First-principles data

crystal  space group  system  method  result
tetragonal HfNbZn2  P4/mmm, tetragonal  neutral Zn vacancy defect (VZn), simulation box of 32 atoms  vdW-DF-C09  DOS within ~0.4 eV of EF 0.721 states/eV per atom
monoclinic CsNb(PO4)2  C2/m, monoclinic  -  r²SCAN shifted to the HSE06 gap  direct absorption edge (α = 1 μm⁻¹) 4.43 eV; computed onset energy in excess of the band gap Eg 0.17 eV; direct absorption edge (α = 10 μm⁻¹) 4.59 eV; α_dir(589 nm) 0.00 per μm; ideal solar cell efficiency for a 0.5 μm thick absorber with direct absorption only 0.0 %